Calculated properties

orthorhombic MnCu6Au5 in Immm, No. 71
functional: r²SCAN
density of states at the Fermi level: 0.33 per eV per atom

tetragonal Ti2CrPt in P4/mmm, No. 123
functional: r²SCAN
plasma frequency ωp: 4.71 eV
rms electron group velocity at EF: 4.90 ×10⁵ m/s
product of resistivity and mean free path: 11.7 ×10⁻¹⁶ Ω m²
min. plasma freq.: 3.02 eV
maximum Drude plasma frequency: 5.36 eV
product of resistivity and electron mean free path along the most favourable axis: 9.38 ×10⁻¹⁶ Ω m²

monoclinic chloroaniline (C6H6ClN) in P2_1/c, No. 14
functional: r2SCAN+rVV10
electron effective mass for density of states calculations: 14 m₀
Nc at 300 K: 1.3e+21 cm⁻³
energy of the next conduction band above the lowest one: 0.00 eV
hole effective mass mp*: 5.2 m₀
effective hole mass for density of states calculations: 8.3 m₀
hole effective density of states (Nv) at 300 K: 6e+20 cm⁻³

tetragonal Ca4Cl3FAt4 in I-42m, No. 121
functional: mBEEF
remark: doubtful: it includes the strain energy of another functional's geometry
CaFAt–CaClAt mixing energy (P4/nmm endmembers as reference): 37.47 meV per atom